monoclinic MgCd4Te2S3 in Cm
functional: BEEF-vdW
formation energy: -0.7 eV atom⁻¹

NH4TiOF3 in Pma2
functional: r2SCAN+rVV10 shifted to the HSE06 gap
n (E ∥ a, λ = 589 nm): 2.03
b-axis refractive index at 589 nm: 1.69
c-axis refractive index at 589 nm: 1.60

tetragonal intermetallic SrY4Au5 in P4/mmm
functional: r²SCAN
density of states at the Fermi level: 0.55 per eV per atom

alpha-Dy2S3
functional: r²SCAN
r.m.s. amplitude of vibration of dysprosium parallel to the a axis at 298 K: 0.077 Å
r.m.s. amplitude of vibration of dysprosium parallel to the b axis at 298 K: 0.071 Å
√⟨u_c²⟩ of Dy at 298 K: 0.086 Å
r.m.s. amplitude of vibration of sulfur parallel to the a axis at 298 K: 0.079 Å
r.m.s. amplitude of vibration of sulfur parallel to the b axis at 298 K: 0.081 Å
√⟨u_c²⟩ of S at 298 K: 0.084 Å

trigonal RbCdSbCl6 in P312
functional: HSE06
average volume per atom: 34 Å3/atom

monoclinic SrAgSbTe3 in P2_1/m
functional: r2SCAN+rVV10 and r2SCAN
strongest infrared line wavenumber: 56 cm⁻¹
integrated IR intensity (strongest peak): 712 km/mol
IR intensity summed over all modes: 2015 km/mol
wavenumber of the highest-lying longitudinal polar phonon: 162 cm⁻¹

chalcopyrite AgGaSe2, electron carriers
functional: HSE06+SOC
S (900 K, doping 1e+18 cm⁻³): -375 uV/K
S (900 K, doping 1e+19 cm⁻³): -190 uV/K
S (900 K, doping 1e+20 cm⁻³): -65 uV/K

orthorhombic Li2AsHS4 in Pmn2_1
functional: r²SCAN
me* along c: 0.61 m0
electron effective mass along a: 0.81 m0
electron m* (∥ b): 2.1 m0

hexagonal intermetallic Sr3Ca2Bi3 in P6_3/mcm
functional: r2SCAN+rVV10
Bi 6s PDOS per atom integrated over occupied states: 1.8
normalized first moment of the occupied Bi 6s projected density of states about EF: -10.86 eV
Bi 6p PDOS per atom integrated over occupied states: 4.9
normalized first moment of the occupied Bi 6p projected density of states about EF: -2.33 eV

P4/nmm TmOI(001) on Pmc21 InGaN2(010) [wurtzite (10-10)]
functional: r2SCAN+rVV10 with HSE06 band edges
remark: 4f levels left out
VBM of the film relative to the substrate: -1.40 eV
CBM of the film relative to the substrate: 1.02 eV

rhombohedral Cs2NaPd3IrTe6 in R-3m, temperature: 300, bands: hse06, carriers: holes, doping: 19
functional: phonons at Γ and the response to a field (r2SCAN+rVV10)
static dielectric constant used in AMSET: 13.0
effective polar optical phonon energy ħω_po: 12 meV

trigonal lanthanum yttrium oxide (La2YO3) in P-3m1, -2.4% (0001) biaxial strain
functional: PBEsol
frequency of the lowest Γ-point optical mode (negative values denote imaginary frequencies): 103.7 cm⁻¹

monoclinic Ba4Mg(CN2)4F2 in P2_1/c, p-type carriers
functional: HSE06+SOC
S (300 K, doping 1e+18 cm⁻³): 607 uV/K
S (300 K, doping 1e+19 cm⁻³): 411 uV/K
S (300 K, doping 1e+20 cm⁻³): 227 uV/K
S (300 K, doping 1e+21 cm⁻³): 79 uV/K

4H-SiC in P6_3mc, (C(i) + Si(C)) complex
functional: r²SCAN
remark: Si_C–C_i(+2) has rearranged away from the named sites
(2+/0) level relative to the valence band maximum: 1.87 eV

Mg5MnAg6 in Immm
functional: r²SCAN
closest Mn–Ag contact distance: 2.82 Å
closest Mg–Ag contact distance: 2.83 Å

tetragonal intermetallic Mo8Cr in I4/mmm
functional: r²SCAN
net magnetization: 0.0 μ_B/atom

half-Heusler NiZnSb, (111) facet, Zn-terminated, with Ni beneath
functional: r²SCAN
workfunction: 4.1 eV

Ti3NbPdPt in I4/mmm
functional: optB88-vdW
DOS near EF (about ±0.4 eV): 1.213 states/eV per atom

BiSbTeO6 in P-31c
functional: r²SCAN
Sb 5p PDOS per atom integrated over occupied states: 1.0
Sb 5p-band center vs. VBM (occupied states): -6.15 eV
Te 5s PDOS per atom integrated over occupied states: 1.7
Te 5s-band center vs. VBM (occupied states): -9.11 eV
Te 5p PDOS per atom integrated over occupied states: 1.7
Te 5p-band center vs. VBM (occupied states): -6.18 eV

trigonal In2AlAsSb2 in P3m1, +2% (0001) biaxial strain
functional: PET-OMat-S (machine-learned potential)
frequency of the lowest Γ-point optical mode (negative values denote imaginary frequencies): 20.99 cm⁻¹

orthorhombic titanium boride (TiB) in Pnma, (102) facet
functional: r²SCAN
surface energy: 3.0 J/m^2

Pd2Ni3In3 in P-62m
functional: MACE-MPA-0 (machine-learned potential)
single-crystal elastic constant C11: 88.87 GPa
single-crystal elastic constant C12: 142.7 GPa
single-crystal elastic constant C13: 94.13 GPa
single-crystal elastic constant C33: 93.04 GPa
single-crystal elastic constant C44: 48.34 GPa

type-IV clathrate Si in P6/mmm
functional: r²SCAN
smallest silicon–silicon separation d_min: 2.32 Å

orthorhombic calcium gallium antimonide (Ca5Ga2Sb6) in Pbam, point defect Te(Sb), 4h site at (0.16, 0.09, 0.5)
functional: HSE06
(+/0) level relative to the valence band maximum: 0.36 eV
(+/0) level's depth below the conduction band minimum: 0.01 eV

rhombohedral intermetallic La2Co in R-3m
functional: r²SCAN
Re(ε) at 633 nm: 2.9
imaginary relative permittivity (2nk) at 633 nm: 22

tetragonal ordered Mg0.5Zn2.5Ti2 in P4/mmm
functional: r²SCAN
Re(ε) at 633 nm: -0.18
imaginary relative permittivity (2nk) at 633 nm: 20

trigonal sodium magnesium chromium chloride (NaMgCrCl6) in P-31c
functional: r2SCAN+U
me*: 21.00 m0

TiS1.515Te0.485 in P-3m1, random solid solution
functional: r2SCAN+rVV10
enthalpy of mixing: 11.6 meV atom⁻¹
ΔH_mix/[x(1 − x)]: 0.095 eV per shared site
ρ_calc: 4.03 g/cm³
volume in excess of the Vegard's law prediction: 3.4 %

monoclinic nickel selenide (NiSe4) in C2/c
functional: r2SCAN+rVV10
ρ_calc: 5.67 g/cm³
energy relative to competing phases: 84 meV atom⁻¹
cohesion energy: 3.27 eV atom⁻¹
density of states at the Fermi level: 0.32 per eV per atom

Na3MoO4Cl in P4/nmm
functional: r²SCAN
me* (∥ ab): 2.7 m0
me* along c: 3.9 m0

orthorhombic intermetallic YbPdIn2 in Cmcm, dilute Ni dopant
functional: r²SCAN
remark: it replaces Pd; with a chemical potential of -1.17 eV for the replaced atom
solution enthalpy referenced to the pure solute element: -0.14 eV

Ti(CO3)2 in P21/c
functional: r²SCAN
electronic dielectric constant: 3.98
lattice contribution to the permittivity ε_latt: 13.6
optical index n: 1.99
birefringence δ: 0.324
electronic zero-frequency reflectivity R(0): 0.110
electronic polarizability volume: 12.4 Å³ per formula unit